DFT results

LAK gives NiPtCl$_6$ (R$\bar{3}$) (remark: other calculations of this phase find no net moment) a magnetic moment of 2.03 μB per formula unit.
r²SCAN+rVV10 gives Rb$_3$SmF$_6$ (P2$_1$/c) (remark: 4f moments left out) a total spin moment of 0.00 μB per formula unit.
rMS-RPBEl gives CoRh2Ni (I-4m2) a net moment of 3.41 μB per formula unit.
r²SCAN+U predicts that Lu$_2$Co$_2$O$_7$ (I4$_1$/a) has a net magnetic moment of 0.00 μB per formula unit.